SrZn2WN4 (space group I-42m), electrons
functional: r2SCAN+SOC
maximum power factor per unit relaxation time (PF/τ) for Seebeck magnitudes ≥ 100 μV/K at 300 K: 4.2 ×10¹⁰ W/(m K² s)
maximum power factor per unit relaxation time (PF/τ) for Seebeck magnitudes ≥ 100 μV/K at 600 K: 19 ×10¹⁰ W/(m K² s)

ordered Mg0.5Cd0.5Se (space group Pmc21), electrons
functional: HSE06+SOC
maximum power factor per unit relaxation time (PF/τ) at 300 K: 1.7 ×10¹⁰ W/(m K² s)
maximum power factor per unit relaxation time (PF/τ) at 600 K: 4.6 ×10¹⁰ W/(m K² s)
maximum power factor per unit relaxation time (PF/τ) at 900 K: 8.3 ×10¹⁰ W/(m K² s)

Y3CuGeSe7 (space group P63), holes
functional: r2SCAN+SOC
maximum power factor per unit relaxation time (PF/τ) at 300 K: 4.2 ×10¹⁰ W/(m K² s)
maximum power factor per unit relaxation time (PF/τ) at 600 K: 9.7 ×10¹⁰ W/(m K² s)
maximum power factor per unit relaxation time (PF/τ) at 900 K: 12 ×10¹⁰ W/(m K² s)

Na2Mg2FeH8 (space group Pbam), electrons
functional: HSE06+SOC
maximum power factor per unit relaxation time (PF/τ) for Seebeck magnitudes ≥ 100 μV/K at 300 K: 14 ×10¹⁰ W/(m K² s)

CsCl-type barium monotelluride, electrons
functional: HSE06+SOC
maximum power factor per unit relaxation time (PF/τ) for Seebeck magnitudes ≥ 100 μV/K at 300 K: 6.8 ×10¹⁰ W/(m K² s)
maximum power factor per unit relaxation time (PF/τ) for Seebeck magnitudes ≥ 100 μV/K at 600 K: 24 ×10¹⁰ W/(m K² s)
maximum power factor per unit relaxation time (PF/τ) for Seebeck magnitudes ≥ 100 μV/K at 900 K: 56 ×10¹⁰ W/(m K² s)

Ag2PdO2 (space group Immm), holes
functional: HSE06+SOC
maximum power factor per unit relaxation time (PF/τ) at 300 K: 15 ×10¹⁰ W/(m K² s)
maximum power factor per unit relaxation time (PF/τ) at 600 K: 42 ×10¹⁰ W/(m K² s)
maximum power factor per unit relaxation time (PF/τ) at 900 K: 72 ×10¹⁰ W/(m K² s)

Y3WB7 (space group Cmcm), electrons
functional: r2SCAN+SOC
remark: The undoped crystal's own electrons and holes change the coefficient by 10 μV/K or more up to 10²¹ per cm³ at 300 K, up to 10²¹ at 600 K and up to 10²¹ at 900 K, and the second set's often at heavier doping and lower temperature too. Those values hang on the overlap, and on giving electrons and holes the same relaxation time. r2SCAN can close a real gap. HSE06 gives these bands no gap
maximum power factor per unit relaxation time (PF/τ) at 300 K: 4.8 ×10¹⁰ W/(m K² s)
maximum power factor per unit relaxation time (PF/τ) at 600 K: 9.8 ×10¹⁰ W/(m K² s)
maximum power factor per unit relaxation time (PF/τ) at 900 K: 7.6 ×10¹⁰ W/(m K² s)

CdSb2 (space group I4122), holes
functional: HSE06+SOC
maximum power factor per unit relaxation time (PF/τ) at 300 K: 25 ×10¹⁰ W/(m K² s)
maximum power factor per unit relaxation time (PF/τ) at 600 K: 61 ×10¹⁰ W/(m K² s)
maximum power factor per unit relaxation time (PF/τ) at 900 K: 84 ×10¹⁰ W/(m K² s)

Ba(PF6)2 (space group P-4m2), holes
functional: HSE06+SOC
remark: The holes are so heavy that they may hop rather than move in bands, which the calculation assumes
maximum power factor per unit relaxation time (PF/τ) at 300 K: 9.6 ×10¹⁰ W/(m K² s)
maximum power factor per unit relaxation time (PF/τ) at 600 K: 7.4 ×10¹⁰ W/(m K² s)
maximum power factor per unit relaxation time (PF/τ) at 900 K: 5.7 ×10¹⁰ W/(m K² s)

Sr2BiGaO6 (space group I4/m), electrons
functional: r2SCAN+SOC
remark: The undoped crystal's own electrons and holes change the coefficient by 10 μV/K or more up to 10¹⁸ per cm³ at 900 K, and the second set's often at heavier doping and lower temperature too. Those values hang on the gap, and on giving electrons and holes the same relaxation time. r2SCAN usually makes a gap too narrow. HSE06 gives these bands a gap of 1.80 eV
maximum power factor per unit relaxation time (PF/τ) at 300 K: 2.4 ×10¹⁰ W/(m K² s)
maximum power factor per unit relaxation time (PF/τ) at 600 K: 6.6 ×10¹⁰ W/(m K² s)
maximum power factor per unit relaxation time (PF/τ) at 900 K: 12 ×10¹⁰ W/(m K² s)

thulium oxysulfide (Tm2O2S) (space group P-3m1), electrons
functional: HSE
maximum power factor per unit relaxation time (PF/τ) at 300 K: 9.4 ×10¹⁰ W/(m K² s)
maximum power factor per unit relaxation time (PF/τ) at 600 K: 26 ×10¹⁰ W/(m K² s)
maximum power factor per unit relaxation time (PF/τ) at 900 K: 47 ×10¹⁰ W/(m K² s)

neodymium tribromide (NdBr3) (space group Cmcm), electrons
functional: HSE
maximum power factor per unit relaxation time (PF/τ) at 300 K: 4.4 ×10¹⁰ W/(m K² s)
maximum power factor per unit relaxation time (PF/τ) at 600 K: 12 ×10¹⁰ W/(m K² s)
maximum power factor per unit relaxation time (PF/τ) at 900 K: 23 ×10¹⁰ W/(m K² s)

Li3LaBi2 (space group P-3m1), electrons
functional: r2SCAN+SOC
remark: The undoped crystal's own electrons and holes change the coefficient by 10 μV/K or more up to 10¹⁹ per cm³ at 300 K, up to 10²⁰ at 600 K and up to 10²⁰ at 900 K, and the second set's often at heavier doping and lower temperature too. Those values hang on the overlap, and on giving electrons and holes the same relaxation time. r2SCAN can close a real gap. HSE06 gives these bands no gap
maximum power factor per unit relaxation time (PF/τ) for Seebeck magnitudes ≥ 100 μV/K at 300 K: 9.0 ×10¹⁰ W/(m K² s)
maximum power factor per unit relaxation time (PF/τ) for Seebeck magnitudes ≥ 100 μV/K at 600 K: 33 ×10¹⁰ W/(m K² s)

tin(II) sulfate (SnSO4) (space group Pnma), electrons
functional: HSE06+SOC
maximum power factor per unit relaxation time (PF/τ) for Seebeck magnitudes ≥ 100 μV/K at 300 K: 8.9 ×10¹⁰ W/(m K² s)

alpha-tin(II) oxide (space group P4/nmm), holes
functional: r2SCAN+SOC
remark: The undoped crystal's own electrons and holes change the coefficient by 10 μV/K or more up to 10²⁰ per cm³ at 300 K, up to 10²⁰ at 600 K and up to 10²⁰ at 900 K, and the second set's often at heavier doping and lower temperature too. Those values, of which some even have their sign reversed, hang on the gap, and on giving electrons and holes the same relaxation time. r2SCAN usually makes a gap too narrow. HSE06 gives these bands a gap of 0.27 eV
maximum power factor per unit relaxation time (PF/τ) at 300 K: 7.5 ×10¹⁰ W/(m K² s)
maximum power factor per unit relaxation time (PF/τ) at 600 K: 18 ×10¹⁰ W/(m K² s)
maximum power factor per unit relaxation time (PF/τ) at 900 K: 29 ×10¹⁰ W/(m K² s)

scandium oxide fluoride (ScOF) (space group P21/c), holes
functional: r2SCAN+SOC
maximum power factor per unit relaxation time (PF/τ) at 300 K: 28 ×10¹⁰ W/(m K² s)
maximum power factor per unit relaxation time (PF/τ) at 600 K: 45 ×10¹⁰ W/(m K² s)
maximum power factor per unit relaxation time (PF/τ) at 900 K: 50 ×10¹⁰ W/(m K² s)